DFT results

HSE06 hybrid DFT gives rhombohedral LaIr₃ in No. 166 a total spin moment of 0.00 μB per formula unit. r2SCAN meta-GGA predicts that orthorhombic SrScB₃O₇ in No. 67 has a total spin moment of 0.00 μB per formula unit. WC gives SrPdFeAs2 in F222 a total spin moment of 0.00 μB per formula unit. HSE06 hybrid DFT predicts that Al2CS in I-42d has a total spin moment of 0.00 μB per formula unit. r2SCAN meta-GGA predicts that orthorhombic CdGaSbTe in No. 31 has a total spin moment of 0.00 μB per formula unit. DFT (PBEsol) gives VFe in Pm-3m a total spin moment of 0.74 μB per formula unit. r2SCAN+rVV10 predicts that rhombohedral NaInHfBr₆ in No. 146 has a total spin moment of 0.00 μB per formula unit. r2SCAN+rVV10 predicts that orthorhombic NdAsTe in No. 62 (remark: 4f moments left out) has a total spin moment of 0.00 μB per formula unit. r2SCAN meta-GGA gives hexagonal UPtGa in No. 189 a total spin moment of 0.00 μB per formula unit. r2SCAN meta-GGA predicts that tetragonal UPd₅Al₂ in No. 139 (remark: the magnetic order is undecided) has a total spin moment of 2.6 μB per formula unit. r2SCAN meta-GGA predicts that orthorhombic MgPt₃O₆ in No. 65 has a total spin moment of 0.00 μB per formula unit. r2SCAN meta-GGA gives orthorhombic Sr₂NiHfS₅ in No. 36 a total spin moment of 0.00 μB per formula unit.